With r2SCAN meta-GGA, we obtain for LaYZn2Ge2 (P63/mmc) a 5d-projected electron count per La site in the occupied bands of 2.5, an occupied La 5d band centre relative to E$_F$ of -1.97 eV, a 4f-projected electron count per La site in the occupied bands of 0.1, an occupied La 4f band centre relative to E$_F$ of -1.84 eV, a 4d-projected electron count per Y site in the occupied bands of 2.1 and an occupied Y 4d band centre relative to E$_F$ of -2.56 eV.